## orthorhombic Cs$_{2}$Pt$_{3}$S$_{4}$ [Fmmm, #69]
r²SCAN+rVV10 results
cell volume (36 atoms): 943.6 Å³
volume per atom: 26.21 Å³